Simulation summary

Crystal & Symmetry & Functional & Result \\
\hline
Y$_{3}$RhCu$_{2}$ & P-3m1, No. 164 & r²SCAN & elastic stiffness constant C$_{11}$ 136 GPa; elastic stiffness constant C$_{12}$ 65.9 GPa; elastic stiffness constant C$_{13}$ 62.0 GPa; elastic stiffness constant C$_{33}$ 134 GPa; elastic stiffness constant C$_{44}$ 37.3 GPa; elastic stiffness constant C$_{14}$ -1.5 GPa \\
lead metavanadate (PbV$_{2}$O$_{6}$) & C2/m, No. 12 & r2SCAN+rVV10 & elastic stiffness constant C$_{44}$ 22.9 GPa; elastic stiffness constant C$_{55}$ 27.8 GPa; elastic stiffness constant C$_{66}$ 68.7 GPa; elastic stiffness constant C$_{15}$ -7.1 GPa; elastic stiffness constant C$_{25}$ -19.9 GPa; elastic stiffness constant C$_{35}$ -27.2 GPa \\
Cs$_{2}$MgSn & Cmcm, No. 63 & r²SCAN & elastic stiffness constant C$_{11}$ 24.1 GPa; elastic stiffness constant C$_{12}$ 5.3 GPa; elastic stiffness constant C$_{13}$ 5.2 GPa; elastic stiffness constant C$_{22}$ 18.8 GPa; elastic stiffness constant C$_{23}$ 10.3 GPa; elastic stiffness constant C$_{33}$ 18.3 GPa \\
YPdZn & Pnma, No. 62 & r²SCAN & elastic stiffness constant C$_{44}$ 48.0 GPa; elastic stiffness constant C$_{55}$ 24.1 GPa; elastic stiffness constant C$_{66}$ 29.0 GPa \\
ordered Ba$_{3}$BiSb$_{0.5}$P$_{0.5}$ & P2$_{1}$/c, No. 14 & r2SCAN+rVV10 & elastic stiffness constant C$_{11}$ 34.2 GPa; elastic stiffness constant C$_{12}$ 23.1 GPa; elastic stiffness constant C$_{13}$ 18.2 GPa; elastic stiffness constant C$_{22}$ 52.5 GPa; elastic stiffness constant C$_{23}$ 17.8 GPa; elastic stiffness constant C$_{33}$ 32.5 GPa \\
La$_{6}$SnTe$_{5}$ & C2/m, No. 12 & r2SCAN+rVV10 & elastic stiffness constant C$_{44}$ 49.7 GPa; elastic stiffness constant C$_{55}$ 49.8 GPa; elastic stiffness constant C$_{66}$ 32.4 GPa; elastic stiffness constant C$_{15}$ -24.5 GPa; elastic stiffness constant C$_{25}$ 24.1 GPa; elastic stiffness constant C$_{35}$ 0.0 GPa \\
C$_{4}$H$_{4}$ClN$_{3}$ & P2$_{1}$/c, No. 14 & r2SCAN+rVV10 & elastic stiffness constant C$_{46}$ -2.2 GPa \\
Ca$_{3}$Al$_{2}$As$_{4}$ & C2/c, No. 15 & r²SCAN & elastic stiffness constant C$_{11}$ 106 GPa; elastic stiffness constant C$_{12}$ 27.9 GPa; elastic stiffness constant C$_{13}$ 33.6 GPa; elastic stiffness constant C$_{22}$ 129 GPa; elastic stiffness constant C$_{23}$ 30.4 GPa; elastic stiffness constant C$_{33}$ 82.5 GPa \\
Ba$_{3}$As$_{4}$O & P2$_{1}$/c, No. 14 & r2SCAN+rVV10 & elastic stiffness constant C$_{44}$ 18.4 GPa; elastic stiffness constant C$_{55}$ 19.4 GPa; elastic stiffness constant C$_{66}$ 17.7 GPa; elastic stiffness constant C$_{15}$ 1.3 GPa; elastic stiffness constant C$_{25}$ 0.3 GPa; elastic stiffness constant C$_{35}$ 0.8 GPa \\
C$_{12}$H$_{18}$BaN$_{8}$O$_{10}$ & C2, No. 5 & r2SCAN+rVV10 & elastic stiffness constant C$_{44}$ 13.0 GPa; elastic stiffness constant C$_{55}$ 16.5 GPa; elastic stiffness constant C$_{66}$ 12.9 GPa; elastic stiffness constant C$_{15}$ 11.5 GPa; elastic stiffness constant C$_{25}$ 2.4 GPa; elastic stiffness constant C$_{35}$ 10.2 GPa \\
LaRuSi$_{3}$ & I4mm, No. 107 & r²SCAN & elastic stiffness constant C$_{11}$ 199 GPa; elastic stiffness constant C$_{12}$ 70.1 GPa; elastic stiffness constant C$_{13}$ 82.7 GPa; elastic stiffness constant C$_{33}$ 215 GPa; elastic stiffness constant C$_{44}$ 68.5 GPa; elastic stiffness constant C$_{66}$ 65.7 GPa \\
ramsdellite manganese dioxide & - & r2SCAN+U & elastic stiffness constant C$_{11}$ 294 GPa; elastic stiffness constant C$_{12}$ 115 GPa; elastic stiffness constant C$_{13}$ 139 GPa; elastic stiffness constant C$_{22}$ 438 GPa; elastic stiffness constant C$_{23}$ 71.4 GPa; elastic stiffness constant C$_{33}$ 138 GPa \\
KC$_{3}$O$_{3}$ & Fddd, No. 70 & r²SCAN & elastic stiffness constant C$_{44}$ 3.3 GPa; elastic stiffness constant C$_{55}$ 10.8 GPa; elastic stiffness constant C$_{66}$ 6.9 GPa \\
PrNiGe$_{3}$ & Cmmm, No. 65 & r²SCAN & elastic stiffness constant C$_{11}$ 189 GPa; elastic stiffness constant C$_{12}$ 57.0 GPa; elastic stiffness constant C$_{13}$ 47.4 GPa; elastic stiffness constant C$_{22}$ 246 GPa; elastic stiffness constant C$_{23}$ 52.5 GPa; elastic stiffness constant C$_{33}$ 173 GPa \\
Rb4HgAs2 & R-3m & r2SCAN+rVV10 & elastic stiffness constant C$_{11}$ 26.5 GPa; elastic stiffness constant C$_{12}$ 10.5 GPa; elastic stiffness constant C$_{13}$ 7.9 GPa; elastic stiffness constant C$_{33}$ 37.0 GPa; elastic stiffness constant C$_{44}$ 4.2 GPa; elastic stiffness constant C$_{14}$ -0.8 GPa \\
CoTi(PO$_{4}$)$_{2}$ & P-1, No. 2 & r2SCAN+U & elastic stiffness constant C$_{44}$ 50.3 GPa; elastic stiffness constant C$_{55}$ 45.6 GPa; elastic stiffness constant C$_{66}$ 33.1 GPa; elastic stiffness constant C$_{14}$ 0.4 GPa; elastic stiffness constant C$_{15}$ 0.9 GPa; elastic stiffness constant C$_{16}$ 1.1 GPa \\